Calculated properties

[MGGAC] Al2GaMn [P6_3/mmc, No. 194], up-up-down-down magnetic structure: near-Fermi-level density of states (DOS, window half-width ≈ 0.4 eV) = 0.412 states/eV per atom, maximum site-projected spin moment = 2.562 μB